Calculated properties

Q: What does DFT-r2SCAN give for Mg2Tm5S8 (I4/mmm, tetragonal)?
A: The calculated density is 6.17 g cm⁻³, the energy above the convex hull of competing phases is 64 meV/atom and the density of states at the Fermi level is 0.23 per eV per atom.